Q: What does DD-RSH-CAM with spin-orbit coupling give for SiCH2Br2 [Ama2]?
A: The offset of the lowest direct gap above the band gap calculated with DD-RSH-CAM is 0.06 eV.